DFT results

## CaAg3Al2 (P6/mmm, no. 191)
r²SCAN results
R(450 nm): 52 %
R(550 nm): 58 %
R(633 nm): 57 %
R(650 nm): 58 %

## Rb4P21I (Cmcm, no. 63)
r²SCAN+rVV10 results
electric field gradient (EFG) V_zz at iodine nuclei: -4.62 ×10²¹ V/m²
asymmetry parameter η of the I EFG tensor: 0.94
magnitude of e²qQ/h at the I site: 76.9 MHz
I NQR frequency ν_NQR (highest line): 20.5 MHz

## Ag5AuF6 (C2/m, no. 12), electron carriers
HSE06 + spin-orbit coupling results
thermopower at 900 K for a doping level of 1e+18 cm⁻³: -653 uV/K
thermopower at 900 K for a doping level of 1e+19 cm⁻³: -455 uV/K
thermopower at 900 K for a doping level of 1e+20 cm⁻³: -260 uV/K
thermopower at 900 K for a doping level of 1e+21 cm⁻³: -90 uV/K

## Nb2IrS6 (C2/m, no. 12)
r²SCAN+rVV10 results
imaginary dielectric function ε_2 (interband only) at 3 eV: 9.6
imaginary dielectric function ε_2 (interband only) at 5 eV: 12

## hexagonal antiperovskite Ba3SbN (P6_3/mmc, no. 194)
r²SCAN and r²SCAN+rVV10 results
maximum polar LO phonon wavenumber: 394 1/cm

## In5GaP2Sb4 (Pmm2, no. 25), Mg substituting for In (Mg_In) (site 4 of 5), 1 of 10 replaced
HSE12 results
remark: doubtful: the cell isn't fully relaxed
theoretical widest band gap in the vicinity of the Fermi level: 0.344 eV
theoretical gap between the highest occupied and lowest unoccupied levels: 0.000 eV
net spin magnetization integrated over the cell: 0.250 μB
largest local spin magnetic moment μ_spin: 0.100 μB

## Hf2SnC MAX phase (P6_3/mmc, no. 194)
BEEF-vdW results
polycrystalline shear modulus G: 86.9 GPa
E_iso: 216 GPa
Poisson's ratio of a randomly oriented polycrystal: 0.242
elastic constant C11: 242 GPa
elastic constant C12: 62.4 GPa
elastic constant C13: 101 GPa
experiment: Young's modulus = 237 GPa (211 MAX phase)

## HfTiMnPt (P4mm)
HSE06 results
heat of formation: -0.4 eV atom⁻¹

## TiVMoRu (F-43m, no. 216)
SCAN results
heat of formation: -0.4 eV atom⁻¹

## K2AgF4 (Cmce, no. 64)
r²SCAN results
Ag local moment: 0.57 μB

## Cr2MnGeN (Pmm2, no. 25)
r²SCAN results
D(E_F): 0.42 per eV per atom

## Ba3In2F12 (P4/mbm, no. 127)
r²SCAN results
average Bader volume per Ba atom: 23.0 Å³
average Bader volume per In atom: 10.7 Å³
average Bader volume per F atom: 13.7 Å³

## CsHg3 (P63/mmc)
r²SCAN+rVV10 results
heat of formation: -0.2 eV atom⁻¹

## CuCr2O4 (I4_1/amd, no. 141)
r²SCAN+U results
elastic stiffness constant C11: 344 GPa
elastic stiffness constant C12: 152 GPa
elastic stiffness constant C13: 139 GPa
elastic stiffness constant C33: 209 GPa
elastic stiffness constant C44: 89.4 GPa
elastic stiffness constant C66: 88.8 GPa

## KBa2MnCl8 (P-1)
r²SCAN+U+rVV10 results
average Bader volume per K atom: 23.1 Å³
average Bader volume per Ba atom: 26.4 Å³
average Bader volume per Mn atom: 9.5 Å³
average Bader volume per Cl atom: 30.5 Å³

## Hf4InAl (P-6m2, no. 187)
PBEsol results
lowest Γ-point phonon frequency excluding acoustic modes (imaginary reported as negative): 57.10 1/cm